First-principles data

Task: estimate the r2SCAN+rVV10 result for rhombohedral Mg₂SeBr₂ (space group R-3m).
Answer: atomic volume 24 Å³/atom

Task: estimate the r2SCAN+U result for CeCrZrO6 (space group P42nm).
Answer: spin splitting between the valence band edges 0.21 eV and opposite-spin conduction band edge above the CBM 1.37 eV

Task: estimate the DFT (r2SCAN) result for orthorhombic BiPd₃P (space group Pnma).
Answer: Pd 4d projected DOS at the Fermi level (states/eV per Pd atom) 0.30, Bi 6s projected DOS at the Fermi level (states/eV per Bi atom) 0.041, Bi 6p projected DOS at the Fermi level (states/eV per Bi atom) 0.48 and P 3p projected DOS at the Fermi level (states/eV per P atom) 0.59

Task: estimate the DFT (r2SCAN) result for Mo2FeB2 (space group P4/mbm).
Answer: enthalpy of formation -0.5 eV atom⁻¹

Task: estimate the DFT (r2SCAN) result for Ba2Mg12Ga7 (space group P-3).
Answer: density of electronic states at εF 0.45 per eV per atom

Q: What does PET-OMAD-S (machine-learned potential) give for orthorhombic Al₄GaN₅ (space group Immm)?
A: The atomic volume is 9 Å³/atom.

Task: estimate the r2SCAN+U result for NpPO4 (space group P21/c).
Answer: atomic volume 13 Å³/atom

Task: estimate the r2SCAN+U result for monoclinic TaNiO₄ (space group P2/c) (temp. 600 K).
Answer: median heat-carrier MFP 14 nm, median group velocity of heat-carrying phonons 2.7 km/s and thermal-conductivity-weighted median phonon lifetime 4.2 ps

Task: estimate the DFT (r2SCAN) result for the orthorhombic Ni₅Sc₉Ge₈ (012) surface (space group Immm) (spin-paired calculation).
Answer: surface energy 1.6 J/m^2

Q: What does r2SCAN+rVV10 give for the tetragonal Cd₂HgMgS₄ (001) surface (space group I-42m) (terminated by half a layer of Cd over 2 S)?
A: The vertical relaxation of surface cadmium (negative towards the centre of the slab) is -1.20 Å.

Q: What does hybrid DFT (HSE06) give for a Cr-on-In substitution (Cr_In) in amorphous indium-gallium-zinc-oxygen (14.3 at.% In, 14.3 at.% Ga, 14.3 at.% Zn and 57.1 at.% O) (⟨…⟩ over sites) (remark: this method missed its lab check; a learned potential made the glass)?
A: The vertical transition level (+3 → +2) relative to the valence band maximum is 1.56 eV, the vertical transition level (+2 → +1) relative to the valence band maximum is 2.18 eV, the vertical transition level (+2 → +1), depth below the conduction band minimum is 0.54 eV, the vertical transition level (0 → +1) relative to the valence band maximum is 0.24 eV and the vertical transition level (0 → +1), depth below the conduction band minimum is 2.45 eV.

Q: What does HSE06 + spin-orbit coupling give for In3AlF6 (space group Fmmm)?
A: The undoped Seebeck coefficient at 900 K is -291 μV K⁻¹.